Calculations on W2TiMoSe8 [Pmm2] (+1.5% shear strain between [010] and [100]) with GFN1-xTB (tight binding) (remark: doubtful: it relaxed to a cell whose proportions differ from the given one's by over 8%) yield a lowest optical-branch frequency at the BZ center (negative for an imaginary mode) of 15.77 cm-1.
Calculations on Ni$_4$Pt$_3$Co [P4/mmm, #123] with r2SCAN yield a lowest optical-branch frequency at the BZ center (negative for an imaginary mode) of 60.43 cm-1.
With vdW-DF3-opt1, we obtain for rhombohedral sulphur [R$\bar{3}$, #148] (at 0.5 GPa) a lowest optical-branch frequency at the BZ center (negative for an imaginary mode) of 114.5 cm-1.
Calculations on TiCu2 [P63/mmc] with PBEsol yield a lowest optical-branch frequency at the BZ center (negative for an imaginary mode) of 93.30 cm-1.
With GFN1-xTB (tight binding), we obtain for Mo2W2Se7S [Cm] (-1.5% uniaxial strain along [001]) (remark: doubtful: it relaxed to a cell whose proportions differ from the given one's by over 8%) a lowest optical-branch frequency at the BZ center (negative for an imaginary mode) of 21.36 cm-1.
With PBEsol, we obtain for SnSi7 [I-42m] (at 2 GPa) a lowest optical-branch frequency at the BZ center (negative for an imaginary mode) of 95.61 cm-1, a lattice thermal conductivity at 300 K, averaged over x, y and z of 33.13 W m⁻¹ K⁻¹, a phonon thermal conductivity κ$_{ph}$ in the plane normal to c at 300 K of 35.18 W m⁻¹ K⁻¹, a lattice thermal conductivity in the c direction at 300 K of 29.04 W m⁻¹ K⁻¹ and a κ$_l$,avg (300 K, no isotope scattering) of 35.51 W m⁻¹ K⁻¹.
With PET-OMat-S (machine-learned potential), we obtain for AlGa$_7$N$_4$P$_4$ [P3m1, #156] a lowest optical-branch frequency at the BZ center (negative for an imaginary mode) of 41.60 cm-1.
With HISS, we obtain for alpha-titanium [P6$_3$/mmc, #194] (-2.4% biaxial strain in the (10-10) plane) a lowest optical-branch frequency at the BZ center (negative for an imaginary mode) of 75.97 cm-1.
Calculations on hexagonal diamond silicon [P6$_3$/mmc, #194] (-2% biaxial strain in the (11-20) plane) with PET-OMAD-S (machine-learned potential) yield a lowest optical-branch frequency at the BZ center (negative for an imaginary mode) of 66.87 cm-1.
Calculations on SnPb$_3$MgS$_5$ [R3m, #160] with PET-MAD-S 1.6 (machine-learned potential) yield a lowest optical-branch frequency at the BZ center (negative for an imaginary mode) of 33.15 cm-1.
Calculations on Ti$_2$PtHfS$_8$ [P3m1, #156] with r²SCAN+rVV10 yield a lowest optical-branch frequency at the BZ center (negative for an imaginary mode) of 20.66 cm-1.
With r2SCAN, we obtain for LiZnPO$_4$ (lithium zinc phosphate) [I$\bar{4}$, #82] (+1% uniaxial strain along [100], other dimensions held) a lowest optical-branch frequency at the BZ center (negative for an imaginary mode) of 172.4 cm-1, a mean clamped-ion dielectric constant of 2.586 and an orientationally averaged refractive index in the long-wavelength limit of 1.608.